Task: estimate the r2SCAN result for YCuGa in Pnma.
Answer: C11 145 GPa, C12 39.3 GPa, C13 54.1 GPa, C22 180 GPa, C23 68.5 GPa and C33 143 GPa

Q: What does PBEsol+U give for monoclinic BaCoF$_{4}$ in #9?
A: The C44 is 14.4 GPa, the C55 is 38.1 GPa, the C66 is 26.2 GPa, the C15 is 0.5 GPa, the C25 is -0.6 GPa and the C35 is 0.2 GPa.

Q: What does r2SCAN+rVV10 give for Ba3PN in Pmc21?
A: The C11 is 66.1 GPa, the C12 is 29.1 GPa, the C13 is 40.5 GPa, the C22 is 32.0 GPa, the C23 is 20.3 GPa and the C33 is 40.4 GPa.

Q: What does r2SCAN give for tetragonal CaLa$_{2}$Zn$_{2}$ in #127?
A: The C11 is 58.8 GPa, the C12 is 32.2 GPa, the C13 is 28.3 GPa, the C33 is 45.7 GPa, the C44 is 18.5 GPa and the C66 is 17.1 GPa.

Q: What does r2SCAN+U give for Ca2V3O8 in C2/m?
A: The C11 is 202 GPa, the C12 is 71.7 GPa, the C13 is 86.0 GPa, the C22 is 205 GPa, the C23 is 122 GPa and the C33 is 231 GPa.

Task: estimate the r2SCAN result for ThMn12-type Fe$_{12}$Zr.
Answer: C11 260 GPa, C12 118 GPa, C13 105 GPa, C33 253 GPa, C44 79.7 GPa and C66 70.5 GPa

Task: estimate the r2SCAN result for monoclinic BaIrLa$_{3}$ in #12.
Answer: C11 36.6 GPa, C12 15.8 GPa, C13 10.4 GPa, C22 42.1 GPa, C23 11.7 GPa and C33 34.7 GPa

Q: What does r2SCAN give for GdAu2In in Fm-3m?
A: The C11 is 118 GPa, the C12 is 86.8 GPa and the C44 is 28.4 GPa.

Task: estimate the r2SCAN result for monoclinic NiY$_{2}$ in #12.
Answer: C11 69.9 GPa, C12 41.8 GPa, C13 24.7 GPa, C22 93.8 GPa, C23 49.5 GPa and C33 90.3 GPa

Q: What does r2SCAN give for monoclinic Al$_{2}$B$_{28}$Mg in #8?
A: The C46 is -31.5 GPa.

Q: What does r2SCAN give for Ca8MgAu2 in C2/m?
A: The C44 is 9.9 GPa, the C55 is 17.3 GPa, the C66 is 1.1 GPa, the C15 is -3.5 GPa, the C25 is -2.3 GPa and the C35 is 1.4 GPa.

Q: What does r2SCAN+U give for monoclinic Co$_{3}$O$_{16}$P$_{4}$V in #6?
A: The C46 is -4.0 GPa.

Task: estimate the r2SCAN+rVV10 result for triclinic AuCu$_{2}$F$_{8}$ in #2.
Answer: C11 81.6 GPa, C12 28.0 GPa, C13 34.1 GPa, C22 72.4 GPa, C23 32.3 GPa and C33 60.5 GPa

Task: estimate the r2SCAN result for CaNb2Al4 in I4/mmm.
Answer: C11 179 GPa, C12 74.5 GPa, C13 68.3 GPa, C33 138 GPa, C44 70.5 GPa and C66 101 GPa

Q: What does r2SCAN+rVV10 and r2SCAN give for Zr2Se3S in Pmn21?
A: The C11 is 121 GPa, the C12 is 25.8 GPa, the C13 is 8.8 GPa, the C22 is 120 GPa, the C23 is 8.9 GPa and the C33 is 34.3 GPa.

Task: estimate the r2SCAN+U result for MnPO4 in C2/c.
Answer: C46 19.9 GPa